Calculations on SrSiF6 (R-3m) with PET-OMAD, quasi-harmonic to first order, at constant pressure (on a structure that the potential relaxed and DFT didn't) yield a C_p at 300 K (MLIP) of 161.6 J/(mol K).
Calculations on HfZr5 (P-62m) with a learned potential, quasi-harmonic to first order, at constant pressure, on a structure that the potential relaxed and DFT didn't yield a C_p at 300 K (MLIP) of 145.2 J/(mol K).